Calculated properties

- FeCo5Zn2B2 (P4/mbm): DFT-r2SCAN resistivity × MFP, worst axis 35.1 ×10⁻¹⁶ Ω m²